Computed values

* Ni3In4Sn [P4mm]: SevenNet-0 (machine-learned potential) conventional cell volume (Z = 1) 148.8 Å³
* HfZrCS [P-6m2]: N12 volume of the unit cell 115.5 Å³, number of atoms in the cell 8, volume per atom 14.44 Å³